Simulation summary

Crystal & Space group & Theory & Average of the 6 shortest interatomic distances from the Pt site [angstrom] \\
\hline
Pt2ZrTiS4Se4 & C2/m & r²SCAN+D3(BJ) & 2.458 \\